SrBaZr2O6 (space group Amm2); rigid-ion Morse (force field) (remark: doubtful); unit cell volume 291.6 Å³; number of atoms in the cell 20
titanium gold boride (Ti2AuB2) (space group Cmmm); HISS+SOC; unit cell volume 115.0 Å³; number of atoms in the cell 10
Ga2PAs (space group Pmn21); PET-OMAD-S (machine-learned potential); unit cell volume 170.8 Å³; number of formula units Z 2
TaW3S2Se6 (space group Pm); PBE+D3(BJ); unit cell volume 233.5 Å³; number of formula units Z 1
zirconium titanium sulfide (ZrTi5S8) (space group Cmmm); MACE-MPA-0 (machine-learned potential); unit cell volume 472.0 Å³; number of formula units Z 2; volume per atom 16.86 Å³
lanthanum platinum oxide (La4PtO8) (space group Cmmm); r2SCAN; unit cell volume 376.6 Å³; number of atoms in the cell 26
PdAu2Bi intermetallic (space group Pmmn); r2SCAN; unit cell volume (Z = 2) 158.4 Å³
magnesium beryllium arsenide (MgBe2As2) (space group P-3m1); vdW-DF-cx; unit cell volume (5 atoms) 80.53 Å³
AcCuIn4 intermetallic (space group Cmcm); r2SCAN; unit cell volume (24 atoms) 597.8 Å³
Sc3Ru2Zn (space group P4/mmm); revTPSS; unit cell volume 100.7 Å³; number of atoms in the cell 6; volume per atom 16.79 Å³
TaNbS2Se2 (space group P3m1); PBE+D3(BJ); unit cell volume 120.5 Å³; number of formula units Z 1; volume per atom 20.09 Å³
Hf2SeS (space group Imm2); r2SCAN; unit cell volume 145.1 Å³; number of formula units Z 2
BeGa2O4 (space group P21/m); PET-OMat-S+D3(BJ) (machine-learned potential); unit cell volume (14 atoms) 160.6 Å³
Ta2SeI6 (space group P-1); r2SCAN+rVV10; unit cell volume 646.6 Å³; number of formula units Z 2; volume per atom 35.92 Å³
Th3P4-type La3Te4; MACE-MPA-0 (machine-learned potential); unit cell volume 912.8 Å³; number of formula units Z 4
potassium thallium silver iodide (KTlAgI3) (space group P21/m); r2SCAN+rVV10; unit cell volume 474.0 Å³; number of formula units Z 2
paraelectric lithium niobate; PBEsol; unit cell volume (hexagonal axes, 30 atoms) 317.3 Å³
potassium magnesium ruthenium fluoride (K8Mg7RuF24) (space group Pm-3m); r2SCAN+rVV10; unit cell volume 504.0 Å³; number of formula units Z 1
hafnium oxide (Hf6O) (space group P-31m); r2SCAN; unit cell volume 135.2 Å³; number of atoms in the cell 7; volume per atom 19.32 Å³
strontium cobalt ruthenium oxide (Sr3Co2RuO9) (space group C2); r2SCAN+U; unit cell volume 717.0 Å³; number of atoms in the cell 60; volume per atom 11.95 Å³
lead titanium oxide (Pb3TiO5) (space group P21); HSEsol; unit cell volume 316.1 Å³; number of atoms in the cell 18; volume per atom 17.56 Å³
magnesium gallium germanide (MgGa2Ge) (space group P4/mmm); r2SCAN (remark: doubtful: it relaxed to a cell whose proportions differ from the given one's by over 8%); unit cell volume 72.43 Å³; number of formula units Z 1
Cd5TeSe4 (space group P3m1); r2SCAN; unit cell volume 601.6 Å³; number of atoms in the cell 20
NiRu intermetallic (space group P4/mmm); revPBE; unit cell volume 25.14 Å³; number of formula units Z 1